Simulation summary

DFT-r2SCAN run on scandium zirconium tin carbide ScZrSnC in P-3m1, no. 164 finished: shortest Sc–C bond length = 2.29 Å, shortest Zr–C bond length = 2.32 Å, shortest Zr–Sn bond length = 3.11 Å
DFT-r2SCAN run on strontium rhodium palladium germanide Sr2Rh3PdGe4 in P-4m2, no. 115 finished: 4d orbital population per Rh atom (occupied states) = 8.5, occupied Rh 4d band centre relative to EF = -2.67 eV, 4d orbital population per Pd atom (occupied states) = 9.3, occupied Pd 4d band centre relative to EF = -3.75 eV, 4s orbital population per Ge atom (occupied states) = 1.5, occupied Ge 4s band centre relative to EF = -9.03 eV
DFT-r2SCAN run on Mg-Ag-Al compound Mg2AgAl in Pmmm, no. 47 finished: V/N = 18 Å³/atom
DFT-r2SCAN run on Sc3Au2In2 in Cmmm finished: net magnetization = 0.0 μB per atom
DFT-r2SCAN run on VMnRuAl in F-43m finished: V/N = 13 Å³/atom
DFT-r2SCAN run on Sc-Rh-Cu compound ScRhCu2 in I4/mmm, no. 139 finished: worst-axis resistivity scaling figure of merit ρ0 × λ = 21.6 ×10⁻¹⁶ Ω m²
r2SCAN shifted to the HSE06 gap run on Tl3Zn2SnF9 in P-3m1 finished: lowest photon energy with direct absorption coefficient α_dir ≥ 1 μm⁻¹ = 3.91 eV, theoretical absorption threshold measured from the band-gap energy = 0.01 eV, lowest photon energy with direct absorption coefficient α_dir ≥ 10 μm⁻¹ = 4.23 eV, α_direct at λ = 589 nm = 0.00 per μm, ideal solar conversion efficiency of a 0.5 micron thick PV cell without phonon-assisted absorption = 0.1 %
DFT-r2SCAN run on Mg-Sc-Cu compound MgScCu4 in F-43m, no. 216 finished: electron-phonon resistivity at 300 K = 13 μΩ cm